Computed values

Within hybrid DFT (HSE06), tetragonal Pd6 Sb1 Te2 in I4mm, no. 107 is found to have a unit-cell volume (18 atoms) of 342.7 Å³.
Si was studied in WC, where its volume of the unit cell (8 atoms) equals 163.1 Å³.
Within DFT (r2SCAN), K2Li3LuO4 in P-1 is found to have a conventional cell volume of 274.8 Å³ and a number of formula units Z of 2.
Within r2SCANh, monoclinic As1 O5 Ta1 in C2, no. 5 is found to have a unit cell volume (Z = 2) of 172.9 Å³ and a volume per atom of 12.35 Å³.